## Ba3As2 [P4/mbm]
GGA-PBE results
unit cell volume (10 atoms): 363.3 Å³

## MoPtCu [P-6m2]
GGA-PBEsol results
unit cell volume (Z = 1): 41.55 Å³